formula & symmetry & theory & share of the lattice thermal conductivity that is tunnelling between modes at 300 K by the Boltzmann equation in r2SCAN+U [%] & mean width of the phonons, as a share of their frequency, at 300 K by the Boltzmann equation in r2SCAN+U [%] \\
\hline
Cu₆MoO₈ & R3̄ & Boltzmann equation in r²SCAN+U & 2.23 & 1.04 \\